{"formula": "CaIrGaSn", "sg": "C2/m, No. 12", "xc": "r²SCAN", "shear modulus [GPa]": 40.1, "Young's modulus [GPa]": 102, "Poisson ratio": 0.28, "density [g/cm³]": 8.38, "hydrostatic bulk modulus [GPa]": 72.8, "universal anisotropy index": 0.90}
{"formula": "HfZrP2", "sg": "P-3m1, No. 164", "xc": "r²SCAN", "shear modulus [GPa]": 87.7, "Young's modulus [GPa]": 219, "Poisson ratio": 0.25, "density [g/cm³]": 7.51, "hydrostatic bulk modulus [GPa]": 146, "universal anisotropy index": 0.61}